## ReNiSn [P-43m], at 10 GPa
PBEsol+DMFT results
max. long-lived d moment (PM state): 0.062 μ_B
maximum equal-time d-shell moment: 1.016 μ_B
quasiparticle mass renormalisation: 1.071

## 2H-CuAlO2 [P63/mmc], +0.5% biaxial strain in the (10-10) plane
PBEsol+DMFT results
max. long-lived d moment (PM state): 0.000 μ_B
maximum equal-time d-shell moment: 0.360 μ_B